DFT results

Formula	Space group	Functional	Extinction coefficient κ of the film at a wavelength of 365 nm	Film RI at 365 nm
MgV2O5	Cmcm	r2SCAN+U with the gap of HSE06, with independent particles	0.00	2.03
Cd3 Cu9 O16	P4̄, no. 81	r2SCAN+U with the gap of HSE06, with independent particles	1.64	3.76